Calculations on Zn3P2O8 (#64) with PET-OMat-S (machine-learned potential) yield a cell volume V (52 atoms) of 619.3 Å³.
With revPBE, we obtain for Sr2TiGeO6 (#225) a conventional cell volume (40 atoms) of 482.2 Å³ and a volume per atom of 12.06 Å³.
With r2SCAN meta-GGA, we obtain for Cu2ScGaO4 (P-3m1) a conventional cell volume (8 atoms) of 95.24 Å³.
With r2SCAN meta-GGA, we obtain for Ga3AlNAs3 (#6) a cell volume of 153.4 Å³ and a number of atoms in the cell of 8.
Calculations on the Sc-Ni-Ga compound ScNiGa2 (#63) with r2SCAN meta-GGA yield a cell volume V of 244.6 Å³ and a number of formula units Z of 4.
With r2SCAN meta-GGA, we obtain for cesium barium fluoride (CsBaF3) (#148) a volume of the conventional unit cell (hexagonal axes) of 786.6 Å³ and a number of formula units Z of 6.
Calculations on LaGaSe2 (R-3m) with r²SCAN+rVV10 yield a unit cell volume (hexagonal axes) of 349.4 Å³ and a number of formula units Z of 3.
Calculations on CsTeO2F (Cm) with r2SCAN meta-GGA yield a conventional cell volume of 212.6 Å³ and a number of atoms in the cell of 10.
Calculations on NaSc2AsO6 (#146) with GGA-PBEsol yield a conventional cell volume (hexagonal axes, Z = 3) of 340.6 Å³.
Calculations on chromium iron boride (CrFeB8) (#12) with PET-OMat-S (machine-learned potential) yield a cell volume V of 147.1 Å³ and a number of atoms in the cell of 20.
Calculations on platinum (#225) with GGA-PBE yield a unit-cell volume of 62.44 Å³ and a number of atoms in the cell of 4.
With r2SCAN meta-GGA, we obtain for germanium diphosphide (#205) a volume of the conventional unit cell (12 atoms) of 211.4 Å³.
Calculations on HfTi3VN5 (Cm) with GFN1-xTB (tight binding) yield a unit cell volume (20 atoms) of 176.6 Å³ and a volume per atom of 8.832 Å³.
Calculations on SrGeSe2 (Pmc21) with r2SCAN meta-GGA yield a volume of the conventional unit cell of 210.9 Å³ and a number of formula units Z of 2.
Calculations on indium gallium aluminum phosphide (InGaAlP3) (#36) with r2SCAN meta-GGA yield a unit-cell volume of 529.8 Å³ and a number of atoms in the cell of 24.
Calculations on the Ag-Ga compound Ag8Ga (#139) with GGA-PBEsol yield a volume of the conventional unit cell (Z = 2) of 297.7 Å³.